Simulation summary

| compound | space group | theory | result |
|---|---|---|---|
| Ga3BN3P | Cm, no. 8 | DFT-r2SCAN | unit-cell volume (16 atoms) 189.8 Å³; volume per atom 11.86 Å³ |
| gallium bismuth sulfide (GaBiS2) | C2/c, no. 15 | MACE-MPA-0 (machine-learned potential) | unit-cell volume 372.3 Å³; number of atoms in the cell 16; volume per atom 23.27 Å³ |
| lithium bismuth titanium oxide (LiBiTi2O6) | P4mm, no. 99 | SevenNet-0 (machine-learned potential) | unit-cell volume 134.0 Å³; number of formula units Z 1; volume per atom 13.40 Å³ |
| Pb2Si4C3Ge3 | Cm, no. 8 | PET-OMat-S (machine-learned potential) | unit-cell volume (24 atoms) 463.4 Å³ |
| Ba5GeN2 | Pm | DFT-r2SCAN | unit-cell volume 573.6 Å³; number of formula units Z 2 |
| cesium potassium manganese fluoride (Cs2KMnF6) | Fm-3m, no. 225 | vdW-DF-cx | unit-cell volume (Z = 4) 739.2 Å³ |
| indium gallium selenide (InGaSe3) | P6_3/mmc, no. 194 | DFT-r2SCAN | unit-cell volume (10 atoms) 248.9 Å³ |
| InAsS | P2_1/m, no. 11 | PET-OMat-S (machine-learned potential) | unit-cell volume (Z = 2) 136.5 Å³ |
| RuTi3Al4 | P4/mmm | DFT-HSE06 | unit-cell volume (8 atoms) 122.6 Å³ |
| CoF2 | P42/mnm | revTPSS | unit-cell volume (Z = 2) 70.62 Å³ |
| In | Im-3m | CHGNet 0.3.0 (machine-learned potential) | unit-cell volume 56.27 Å³; number of atoms in the cell 2 |
| BaAl2GeS6 | P1, no. 1 | DFT-HSE06 | unit-cell volume (10 atoms) 236.8 Å³ |
| TaNb3Sn2O12 | P1 | MACE-MPA-0 (machine-learned potential) | unit-cell volume (18 atoms) 245.5 Å³; volume per atom 13.64 Å³ |
| Ti | Im-3m | DFT (LDA) | unit-cell volume (2 atoms) 31.72 Å³; volume per atom 15.86 Å³ |
| Mg2PbSbBr3 | P4/mmm, no. 123 | DFT-PBE | unit-cell volume 218.8 Å³; number of formula units Z 1 |
| Sc6Pd7Al16 intermetallic | Fm-3m, no. 225 | DFT-r2SCAN | unit-cell volume 1911 Å³; number of atoms in the cell 116 |
| β-RuP4 | P-1 | DFT-r2SCAN | unit-cell volume 234.1 Å³; number of atoms in the cell 15 |
| MgCd3SeTeS2 | Amm2, no. 38 | MACE-MPA-0 (machine-learned potential) | unit-cell volume 465.7 Å³; number of formula units Z 2 |
| GeS2 | Cmc2_1, no. 36 | rVV10 | unit-cell volume 244.9 Å³; number of atoms in the cell 12 |
| cesium manganese chloride (Cs3MnCl5) | I4/mcm, no. 140 | DFT-PBEsol | unit-cell volume (36 atoms) 1211 Å³ |
| Hg4SeTe3 | I-42m, no. 121 | DFT-r2SCAN | unit-cell volume 544.5 Å³; number of formula units Z 2 |
| Sr2MgNi4Sn3 intermetallic | P-4m2, no. 115 | DFT-r2SCAN | unit-cell volume 205.9 Å³; number of formula units Z 1 |
| Sr6Cd5 intermetallic | I4/mmm, no. 139 | DFT-r2SCAN | unit-cell volume 769.8 Å³; number of atoms in the cell 22 |
| barium vanadium oxide (Ba2VO4) | P2_1/c, no. 14 | PBE+U | unit-cell volume 503.2 Å³; number of formula units Z 4; volume per atom 17.97 Å³ |